DFT results

When B2NP (R3m) is calculated with HSE06, the conventional cell volume (hexagonal axes) is 207.4 Å³ and the number of formula units Z is 6.
When Hf4Ta2C5 (R-3m) is calculated with r²SCAN+D4, the conventional cell volume (hexagonal axes, 33 atoms) is 422.1 Å³.
We ran LAK on AlIn3Sb4 (P-43m) and found that its conventional cell volume (8 atoms) is 285.1 Å³.
When Pd6CuAl2 (Fmmm) is calculated with r2SCAN, the conventional cell volume is 507.9 Å³ and the number of atoms in the cell is 36.
When fcc nickel is calculated with r2SCAN, the conventional cell volume is 42.10 Å³ and the number of atoms in the cell is 4.
When hafnium germanate (I-4m2) is calculated with PBE+U, the conventional cell volume is 154.8 Å³ and the number of atoms in the cell is 12.
When NiAg (P-6m2) is calculated with EAM (force field), the conventional cell volume is 29.08 Å³ and the number of formula units Z is 1.
We ran BEEF-vdW on MgZnPt6 (Fm-3m) and found that its conventional cell volume is 501.1 Å³ and its number of formula units Z is 4.